Computed values

Sn3Se2Te (space group P-3m1) by r²SCAN -> volume of the conventional unit cell (Z = 1) 173.2 Å³
K$_{2}$SnO$_{3}$ (space group Pnma, orthorhombic) by r²SCAN -> volume of the conventional unit cell (24 atoms) 419.6 Å³, volume per atom 17.48 Å³
Al2B4SbAs5 (space group Cm) by GGA-PBEsol -> volume of the conventional unit cell (Z = 2) 410.2 Å³
Pb$_{2}$SSe (space group Pmm2, orthorhombic) by GGA-PBEsol -> volume of the conventional unit cell 108.1 Å³, number of atoms in the cell 4, volume per atom 27.02 Å³